At the DFT (PBEsol) level, ZrFe2In in P4/mmm (remark: another spin order may be lower) shows a total magnetic moment of 0.98 μB per formula unit.